Calculated properties

Calculations on monoclinic NaGeSbO5 (C2/c) with r2SCAN meta-GGA yield a mean Bader charge (Na) of 0.90 e, a mean Bader charge (Ge) of 2.50 e, a mean Bader charge (Sb) of 3.16 e and a mean Bader charge (O) of -1.31 e. Calculations on orthorhombic LaCo2Zn (Pmma) with r2SCAN meta-GGA yield a mean Bader charge (La) of 1.29 e, a mean Bader charge (Co) of -0.33 e and a mean Bader charge (Zn) of -0.63 e.